DFT results

In2Sr3Zn4 (space group C2/m) was studied in r2SCAN meta-GGA, where its colour parameter L* equals 81, its CIELAB red-green coordinate a* equals -1, its CIE b* equals 12 and its chroma (C*ab) equals 12. Ag8Ga2Mg (space group C2/m) was studied in r2SCAN meta-GGA (remark: metallic, and in good metals electrons carry most of the heat), where its Pugh's ratio B/G equals 3.68, its compressional wave velocity equals 3.75 km/s, its shear sound velocity equals 1.68 km/s, its vm equals 1.89 km/s, its Debye temperature equals 219 K and its κ_min equals 0.60 W/m·K. KInTe2 (space group I4/mcm) was studied in HSE06, of the electrons alone, at long wavelengths, where its birefringence Δn equals 0.419 and its refraction index equals 2.511. MgCdZn2S4 (space group P-42m) (+1% biaxial strain in the (001) plane) was studied in HSE06 hybrid DFT, where its softest optical mode frequency at q = 0 (negative if unstable) equals 73.81 cm^-1. vacancy-ordered double perovskite Cl6Cs2Nb was studied in r2SCAN+rVV10, where its Vzz at the Cs nucleus equals -1.21 ×10²¹ V/m², its asymmetry parameter of the electric field gradient at Cs equals 0.00, its size of the Cs NMR quadrupolar coupling CQ equals 0.101 MHz, its highest Cs NQR frequency equals 0.022 MHz, its Vzz at the Nb nucleus equals -14.6 ×10²¹ V/m² and its asymmetry parameter of the electric field gradient at Nb equals 0.00. Bi2PdPt2 (space group R-3m) was studied in r2SCAN meta-GGA, where its reflectance at 450 nm equals 55 %, its reflectance at 550 nm equals 64 %, its reflectance at 633 nm equals 68 % and its reflectance at 650 nm equals 68 %. MgCuSn (space group F-43m) was studied in HSE06 hybrid DFT, where its density of electronic states g(E) within roughly 0.2 eV on either side of the Fermi level equals 0.291 states/eV per atom and its mean magnitude of the group velocity on the Fermi surface equals 11.72 10⁵ m/s. BCaLaO4 (space group Pnma) (for T = 300 K) was studied in r2SCAN meta-GGA, where its frequency below which phonons contribute 50% of κL equals 57 cm^-1. rhombohedral AsF6Na was studied in r2SCAN meta-GGA, where its elastic constant C11 equals 23.0 GPa, its elastic constant C12 equals -2.2 GPa, its elastic constant C13 equals 10.5 GPa, its elastic constant C33 equals 31.3 GPa, its elastic constant C44 equals 19.6 GPa and its elastic constant C14 equals -9.9 GPa. Br6InTl2Tm (space group R3) was studied in r2SCAN+rVV10 shifted to the HSE06 gap, where its long-wavelength limit of the optical refractive index n∞ equals 2.07, its high-frequency dielectric constant ε∞ equals 4.28, its 589 nm refractive index equals 2.16, its long-wavelength birefringence equals 0.063, its birefringence at a wavelength of 589 nm equals 0.064 and its V-number equals 15. Mg4N8Ta3Zr (space group R-3m) was studied in r2SCAN meta-GGA, where its average Mg Bader charge equals 1.73 e, its average Zr Bader charge equals 2.19 e, its average Ta Bader charge equals 2.29 e and its average N Bader charge equals -2.00 e. ZrRu2 on α-Ga2O3(0001) was studied in r2SCAN meta-GGA, where its areal energy density of the interface equals -1.53 J/m^2. Within r2SCAN meta-GGA, Sr on Hf's site next to Y on Zr's site in HfZrO4 (space group Pc) (an ordered alloy) is found to have a complex binding energy (positive = bound) for (Sr_Hf–Y_Zr)′ from Sr_Hf× + Y_Zr′ of 0.09 eV and a complex binding energy (positive = bound) for (Sr_Hf–Y_Zr)′′′ from Sr_Hf′′ + Y_Zr′ of -0.26 eV. Er2SiO5 (space group P21/c) was studied in r2SCAN meta-GGA, where its mean Er on-site force constant equals 247 N/m, its mean Si on-site force constant equals 743 N/m and its mean O on-site force constant equals 272 N/m. AgCu2Ni (space group I-4m2) was studied in EAM (force field), where its softest optical mode frequency at q = 0 (negative if unstable) equals 126.5 cm^-1. C4V5Zr (space group P3m1) (with the lattice vectors of ZrTi5C4) was studied in DFT-LDA (remark: doubtful: a control may not isolate what it is meant to, or may not be quite as described), where its density of electronic states g(E) within roughly 0.2 eV on either side of the Fermi level equals 0.857 states/eV per atom. amorphous Fe69P17Ti14 was studied in r2SCAN meta-GGA (remark: a learned potential made the glass; some cells are partly ordered; this method failed its lab check), where its lattice thermal conductivity κL at 300 K equals 0.81 W/m·K. andalusite (Al2O5Si) (for T = 600 K) was studied in r2SCAN meta-GGA, where its a-axis phonon thermal conductivity κph equals 4.1 W/m·K, its κph ∥ b equals 6.4 W/m·K and its LTC along the c-axis equals 7.4 W/m·K. Within DFT (PBEsol), CGa2NTa4 (space group P-3m1) (with the lattice vectors of Ta4Al2CN) is found to have a phonon-induced electrical resistivity parallel to the basal plane at 300 K of 17.32 uOhm cm, an e-ph resistivity at 300 K (I ∥ c) of 99.98 uOhm cm, an electron-phonon coupling strength λ of 0.366 and a 300 K electron mean free path of 7.281 nm. AuCuRh2Sc4 (space group R-3m) was studied in r2SCAN meta-GGA (remark: metallic, and in good metals electrons carry most of the heat), where its Pugh's ratio B/G equals 2.98, its compressional wave velocity equals 4.86 km/s, its shear sound velocity equals 2.34 km/s, its vm equals 2.63 km/s, its Debye temperature equals 302 K and its κ_min equals 0.79 W/m·K. PdRh5Ti3 (space group P63/mcm) was studied in r2SCAN meta-GGA, where its n(Ti 3d) per atom summed over filled states equals 2.7, its occupied Ti 3d band center relative to the Fermi level equals -2.76 eV, its n(Rh 4d) per atom summed over filled states equals 8.3, its occupied Rh 4d band center relative to the Fermi level equals -3.03 eV, its n(Pd 4d) per atom summed over filled states equals 9.3 and its occupied Pd 4d band center relative to the Fermi level equals -3.50 eV. Ca2S4Si (space group Pnma) was studied in r2SCAN meta-GGA, where its Δa/a (%) per 1% ΔV/V equals 0.51, its percentage b-axis strain at 1% volumetric strain equals 0.29 and its percent change in lattice parameter c per 1% change in volume equals 0.21. Within PBEsol+DMFT at 600 K with a fixed double counting, LaCo2Cu3 (space group Cmmm) (double counting: fixed, bands: pbesol, kelvin: 600) is found to have a minimum of the magnetic-ion character at the VBM and at the CBM (DMFT, 0 if gapless or if the gap is set by a wide band) of 0.00 %. Within r2SCAN+rVV10, the C26H20N4O18Tb2(1-10) surface (space group P-1) (terminated by H (out of C2H2O) over H, O (out of CO), H (out of CH), H (out of HO), O (out of HO), C (out of CH), C (out of CO), O, C2HO (out of C2H2O) and C) is found to have an outward relaxation of surface H atoms relative to the slab center of -0.53 Å.